Calculated properties

| formula | symmetry | method | bulk modulus [GPa] |
|---|---|---|---|
| GdNiZn | Pnma, no. 62 | GGA-PBE | 82 |
| Nb2TiC3 | Immm, no. 71 | GGA-PBEsol | 304 |
| HfWSi | P3m1, no. 156 | r²SCAN | 161 |
| Ca3PbTe4 | Pm-3m | PET-OMAD-S (machine-learned potential) | 40 |